stannite AZTS
functional: hybrid DFT (HSE06)
remark: without LO-TO splitting
maximum zone-center phonon frequency (no LO-TO splitting): 344 cm^-1